Calculations on MgNi3C in Pm-3m with r2SCAN, quasi-harmonic to first order, at constant pressure, with the electrons' part, if any yield a constant-pressure heat capacity Cp at 300 K computed with the r2SCAN functional of 109.5 J/(mol K). With DFT (r2SCAN), we obtain for intermetallic CrCo₂Pd₆ in Fmmm an energy above the hull (EAH) of 16 meV atom⁻¹, an E_coh of 4.24 eV atom⁻¹, a density of states at the Fermi energy of 0.67 per eV per atom, a γ_band of 14.31 mJ/(mol K²) and a ρ_calc of 10.57 g/cm^3. With DFT (r2SCAN), we obtain for K₂H₇P₃O₉ in P1̄ an isochoric molar heat capacity at 50 K of 86 J/(mol K), an isochoric molar heat capacity at 100 K of 153 J/(mol K), an isochoric molar heat capacity at 200 K of 223 J/(mol K), an isochoric molar heat capacity at 298 K of 273 J/(mol K), an isochoric molar heat capacity at 600 K of 384 J/(mol K) and an isochoric molar heat capacity at 1000 K of 449 J/(mol K). Calculations on Sc₃ZrC₂Sb₂ in P3m1 with DFT (r2SCAN) yield an energy above the hull (EAH) of 96 meV atom⁻¹, an E_coh of 5.64 eV atom⁻¹, a density of states at the Fermi energy of 0.52 per eV per atom, a γ_band of 9.92 mJ/(mol K²), a ρ_calc of 5.70 g/cm^3 and a formation enthalpy with spin-orbit coupling of -0.874 eV atom⁻¹. With DFT (r2SCAN), we obtain for intermetallic Zr₂PdGa₃ in Cm an energy above the hull (EAH) of 14 meV atom⁻¹, an E_coh of 4.72 eV atom⁻¹, a density of states at the Fermi energy of 0.43 per eV per atom, a γ_band of 6.06 mJ/(mol K²) and a ρ_calc of 7.89 g/cm^3. With DFT (r2SCAN), we obtain for La5Al2Sn2 in Cmce an energy above the hull (EAH) of 85 meV atom⁻¹, an E_coh of 4.32 eV atom⁻¹, a density of states at the Fermi energy of 0.67 per eV per atom, a γ_band of 14.22 mJ/(mol K²), a ρ_calc of 5.52 g/cm^3 and a formation enthalpy with spin-orbit coupling of -0.613 eV atom⁻¹. With DFT (r2SCAN), we obtain for Ho₅Au₂Sb (holmium gold antimonide) in I4/mcm (remark: 4f levels left out) an energy above the hull (EAH) of 10 meV atom⁻¹, a density of states at the Fermi energy of 0.75 per eV per atom, a γ_band of 14.08 mJ/(mol K²), a ρ_calc of 10.8 g/cm^3 and a formation enthalpy with spin-orbit coupling of -0.896 eV atom⁻¹. Calculations on Co₂Si (cobalt silicide) in Fm3̄m ((001) plane strained biaxially by +2%, remaining dimensions unchanged) with PBEsol+DMFT yield an electronic specific heat coefficient of 19.281 mJ/(mol K²).